With r2SCAN, we obtain for non-crystalline Hf₁₃.₂Y₁₀Si₉.₆Zr₇.₂O₃₀.₆N₂₉.₄ (remark: a learned potential made the glass) a static relative permittivity ε_r of 20.5.
With r2SCAN, we obtain for amorphous Al55Zr29Si16 oxynitride with 22% N (remark: a learned potential made the glass) a static relative permittivity ε_r of 13.866.
With r2SCAN, we obtain for non-crystalline Si₂₄.₄P₇.₇O₆₇.₉ (remark: a learned potential made the glass) a static relative permittivity ε_r of 4.170.
With r2SCAN, we obtain for non-crystalline In₃₄.₄Sn₄.₇O₆₀.₉ (remark: a learned potential made the glass) a static relative permittivity ε_r of 16.013.